First-principles data

| crystal | space group | case | experiment | theory | remark | result |
|---|---|---|---|---|---|---|
| Mg$_2$GeSe$_4$ | Fd$\bar{3}$m, #227 | - | - | SevenNet-0+D3(BJ) (machine-learned potential) | without LO-TO splitting | top optical phonon 273 cm-1 |
| Pnma LaInO3(001) on Pm-3m BaSnO3(110), fit 2 | - | - | the interface of BaSnO3 with LaInO3 (perovskite): conduction band offset = 1.6 eV (in size, approximate) | r²SCAN+rVV10 with HSE06 band edges | - | valence offset (film less substrate) 0.728 eV; conduction offset (film less substrate) 2.49 eV |
| BaSn0.5Zr0.5(PO4)2 | C2/m | random alloy | - | r2SCAN meta-GGA | - | volume 15 Å³/atom |
| Na$_3$Sr$_3$GaP$_4$ | P6$_3$mc, #186 | - | - | HSE06 hybrid DFT | - | theoretical band gap 1.4 eV |